Simulation summary

Task: estimate the PBEsol result for CuNi₂Al₃ (space group P4/mmm).
Answer: lowest optical phonon at the zone centre (negative if imaginary) 134.1 cm⁻¹, mean linear thermal expansion coefficient at 300 K 12.96 10⁻⁶/K, mean Grüneisen parameter at 300 K 1.975, heat capacity at constant pressure at 300 K 138.72 J/(mol K) and entropy at 298.15 K 160.80 J/(mol K)

Task: estimate the PBEsol result for GeSi3 (space group P-3m1).
Answer: lowest optical phonon at the zone centre (negative if imaginary) 65.37 cm⁻¹, mean linear thermal expansion coefficient at 300 K 2.865 10⁻⁶/K, thermal expansion coefficient across the c axis at 300 K 2.686 10⁻⁶/K, thermal expansion coefficient along the c axis at 300 K 3.225 10⁻⁶/K, mean Grüneisen parameter at 300 K 0.450 and heat capacity at constant pressure at 300 K 83.24 J/(mol K)

Q: What does r2SCAN give for ScSn2TaO6 (space group Amm2)?
A: The lowest optical phonon at the zone centre (negative if imaginary) is 65.50 cm⁻¹, the mean linear thermal expansion coefficient at 300 K is 5.023 10⁻⁶/K, the mean Grüneisen parameter at 300 K is 0.647, the heat capacity at constant pressure at 300 K is 202.1 J/(mol K) and the entropy at 298.15 K is 236.8 J/(mol K).

Task: estimate the r2SCAN result for Co₂AlSi₂ (space group P3̄m1).
Answer: lowest optical phonon at the zone centre (negative if imaginary) 222.2 cm⁻¹, mean linear thermal expansion coefficient at 300 K 8.869 10⁻⁶/K, thermal expansion coefficient across the c axis at 300 K 11.40 10⁻⁶/K, thermal expansion coefficient along the c axis at 300 K 3.800 10⁻⁶/K, mean Grüneisen parameter at 300 K 1.771 and heat capacity at constant pressure at 300 K 108.20 J/(mol K)

Task: estimate the PBEsol result for CdBeSe₂ (space group I4̄2d).
Answer: lowest optical phonon at the zone centre (negative if imaginary) 58.54 cm⁻¹, mean electronic relative permittivity 6.975, mean linear thermal expansion coefficient at 300 K 6.348 10⁻⁶/K, mean Grüneisen parameter at 300 K 0.722, heat capacity at constant pressure at 300 K 88.84 J/(mol K) and entropy at 298.15 K 129.40 J/(mol K)

Task: estimate the PBEsol result for SrMg₅As₄ (space group P3̄m1).
Answer: lowest optical phonon at the zone centre (negative if imaginary) 63.36 cm⁻¹, mean linear thermal expansion coefficient at 300 K 15.41 10⁻⁶/K, mean Grüneisen parameter at 300 K 1.461, heat capacity at constant pressure at 300 K 237.4 J/(mol K) and entropy at 298.15 K 328.7 J/(mol K)

Q: What does PBEsol give for full-Heusler TiNi₂In?
A: The lowest optical phonon at the zone centre (negative if imaginary) is 117.5 cm⁻¹, the mean linear thermal expansion coefficient at 300 K is 12.73 10⁻⁶/K, the mean Grüneisen parameter at 300 K is 2.174, the heat capacity at constant pressure at 300 K is 99.00 J/(mol K) and the entropy at 298.15 K is 138.96 J/(mol K).

Q: What does PBEsol give for GaAl₅N₃P₃ (space group P3m1)?
A: The lowest optical phonon at the zone centre (negative if imaginary) is 57.69 cm⁻¹, the mean linear thermal expansion coefficient at 300 K is 2.758 10⁻⁶/K, the mean Grüneisen parameter at 300 K is 0.450, the heat capacity at constant pressure at 300 K is 231.4 J/(mol K) and the entropy at 298.15 K is 237.4 J/(mol K).

Task: estimate the PET-OMAD-S (machine-learned potential) result for Cu₂TiP₂ (space group P3̄m1).
Answer: lowest optical phonon at the zone centre (negative if imaginary) 115.1 cm⁻¹, mean linear thermal expansion coefficient at 300 K 13.93 10⁻⁶/K, mean Grüneisen parameter at 300 K 2.238, heat capacity at constant pressure at 300 K 115.35 J/(mol K) and entropy at 298.15 K 145.80 J/(mol K)

Task: estimate the PBEsol result for CaGa2As2 (space group R-3m).
Answer: lowest optical phonon at the zone centre (negative if imaginary) 71.32 cm⁻¹, mean linear thermal expansion coefficient at 300 K 11.17 10⁻⁶/K, thermal expansion coefficient across the c axis at 300 K 10.93 10⁻⁶/K, thermal expansion coefficient along the c axis at 300 K 11.65 10⁻⁶/K, mean Grüneisen parameter at 300 K 1.153 and heat capacity at constant pressure at 300 K 119.50 J/(mol K)

Task: estimate the PBEsol result for Zr3Te (space group Pm-3n).
Answer: lowest optical phonon at the zone centre (negative if imaginary) 93.16 cm⁻¹, mean linear thermal expansion coefficient at 300 K 11.76 10⁻⁶/K, mean Grüneisen parameter at 300 K 1.971, heat capacity at constant pressure at 300 K 102.28 J/(mol K) and entropy at 298.15 K 161.36 J/(mol K)

Q: What does r2SCAN give for HfRuAl₂ (space group F4̄3m)?
A: The lowest optical phonon at the zone centre (negative if imaginary) is 157.6 cm⁻¹, the mean linear thermal expansion coefficient at 300 K is 9.291 10⁻⁶/K, the mean Grüneisen parameter at 300 K is 1.958, the heat capacity at constant pressure at 300 K is 91.56 J/(mol K) and the entropy at 298.15 K is 113.36 J/(mol K).

Task: estimate the PBEsol result for silver indium telluride (AgInTe₂) (space group P4̄m2).
Answer: lowest optical phonon at the zone centre (negative if imaginary) 31.75 cm⁻¹, mean linear thermal expansion coefficient at 300 K 5.118 10⁻⁶/K, mean Grüneisen parameter at 300 K 0.561, heat capacity at constant pressure at 300 K 97.56 J/(mol K) and entropy at 298.15 K 189.40 J/(mol K)
In experiments on AgInTe2 (chalcopyrite, I-42d), the linear thermal expansion coefficient is 4.3 10⁻⁶/K (polycrystal).

Task: estimate the r2SCAN result for CaLaAsTe (space group R3m).
Answer: lowest optical phonon at the zone centre (negative if imaginary) 91.16 cm⁻¹, mean linear thermal expansion coefficient at 300 K 11.95 10⁻⁶/K, thermal expansion coefficient across the c axis at 300 K 11.86 10⁻⁶/K, thermal expansion coefficient along the c axis at 300 K 12.14 10⁻⁶/K, mean Grüneisen parameter at 300 K 1.428 and heat capacity at constant pressure at 300 K 98.04 J/(mol K)

Q: What does r2SCAN give for Ca2MgSbAs (space group Cmc21)?
A: The lowest optical phonon at the zone centre (negative if imaginary) is 73.60 cm⁻¹, the mean linear thermal expansion coefficient at 300 K is 16.01 10⁻⁶/K, the mean Grüneisen parameter at 300 K is 1.383, the heat capacity at constant pressure at 300 K is 120.40 J/(mol K) and the entropy at 298.15 K is 176.75 J/(mol K).

Task: estimate the PBEsol result for SrIn₂H₂ (space group P3̄m1).
Answer: lowest optical phonon at the zone centre (negative if imaginary) 83.59 cm⁻¹, mean linear thermal expansion coefficient at 300 K 24.57 10⁻⁶/K, mean Grüneisen parameter at 300 K 1.594, heat capacity at constant pressure at 300 K 98.40 J/(mol K) and entropy at 298.15 K 150.85 J/(mol K)